First-principles data

Crystal; Space group; Method; Result
orthorhombic Sr2BiFeSe5; Pnma; r²SCAN+rVV10; cell volume V (Z = 4) 984.6 Å³
monoclinic Y2IrSe5; C2/m; r²SCAN+rVV10; "volume of the conventional unit cell 1404 Å³; number of formula units Z 8; volume per atom 21.93 Å³"
SrCaPt6In4; P6/mmm; r²SCAN-L; "conventional cell volume 252.9 Å³; number of formula units Z 1; volume per atom 21.07 Å³"
tetragonal GeS2; P42/nmc; HSE06+D3; conventional cell volume (Z = 2) 128.5 Å³